Simulation summary

* TiTaMoIr, (110) surface slab, about 9 Å thick, with rhodium in place of the outermost iridium: DFT-HSE06 workfunction 4.6 eV
* Zn3CoTaN4 (space group P21/c, #14): DFT-r2SCAN maximum atomic magnetic moment μ_max 1.62 Bohr magnetons, magnetisation μ0M 0.00 T, magnitude of the spin polarisation of the Fermi-level density of states 0.00 %
* La6NiSn2(111) surface (space group Fm-3m, #225), thickness t = 11.7 Å: DFT-HSE06 computed energy gap 0.0 eV
* Fr2KScF6 (space group Fm-3m): DFT-r2SCAN computed minimum vertical gap between the valence and conduction bands 7.52 eV, computed band-gap energy (incl. SOC) 7.32 eV, computed spin-orbit-corrected direct band-gap energy 7.33 eV
* Ga7Ge2 (space group P-31m): r²SCAN, with independent particles Im(ñ) of the film at 248 nm 3.07, n_film(248 nm) 0.24
* I41/amd Mo2N(101) on Cm ScAl3N4(010) [wurtzite (11-20)]: r²SCAN+rVV10 shortest distance across the interface 1.98 Å, interface dipole Δ 0.44 eV
* LaY3O6(001) surface (space group C2, #5), top layer YO3, then 2 Y, from the bulk band edges: DFT-r2SCAN surface electron affinity 0.9 eV
* SrLa2Si2 (space group P4/mbm, #127): DFT-r2SCAN interstitial electron count per f.u. 0.24